compound	symmetry	method	electron-phonon interaction constant λ
La3Ti2N6	No. 139	linear response in r2SCAN	0.27
ScNi2Ge	Fm-3m	linear response in r2SCAN	1.21